compound & symmetry & functional & remark & net magnetic moment [μB/formula unit] \\
\hline
AgPaTe$_{3}$Tl & Cmcm, no. 63 & r2SCAN+rVV10 & - & 0.00 \\
SiZr$_{2}$ & I4/mcm, no. 140 & r²SCAN & - & 0.00 \\
GeSe$_{4}$Si & I-4, no. 82 & r²SCAN & - & 0.00 \\
CaLi$_{2}$S$_{4}$Si & I-42m, no. 121 & r2SCAN+rVV10 & - & 0.00 \\
BrMgNZn & Cmcm, no. 63 & r²SCAN & - & 0.00 \\
Au$_{2}$HgS$_{2}$ & Ibam, no. 72 & r2SCAN+rVV10 & - & 0.00 \\
B$_{2}$EuF$_{2}$O$_{3}$ & Pnc2, no. 30 & r2SCAN+rVV10 & the magnetic order is undecided & 7.00 \\
Co$_{4}$Ir & I4/m, no. 87 & WC & - & 4.75 \\
VSnO2 & R-3m & WC & other calculations of this phase find no net moment & 1.92 \\
HoO$_{4}$Pa & P4/mmm, no. 123 & r²SCAN & 4f moments left out & 0.00 \\
F$_{4}$ORhV & P2$_{1}$/c, no. 14 & r2SCAN+U & the magnetic order is undecided & 2.00 \\
Fe$_{2}$Li$_{3}$O$_{5}$ & P-1, no. 2 & r2SCAN+U & - & 4.0 \\
In$_{2}$K$_{2}$Te$_{3}$ & C2/m, no. 12 & r2SCAN+rVV10 & - & 0.00 \\
KAg2SnF8 & P2/m & r²SCAN & - & 0.00 \\
NaHfSb2 & R-3m & r2SCAN+rVV10 & - & 0.00 \\
CFe$_{3}$Pt & Pm-3m, no. 221 & r²SCAN & - & 8.74 \\